DFT results

sphalerite (zinc sulfide), (001) in-plane biaxial strain of +1.5% by DFT (PBEsol) -> mean electron mass 0.17 electron masses [measured: unstrained ZnS (cubic, F-43m): electron mass = 0.34 m_e]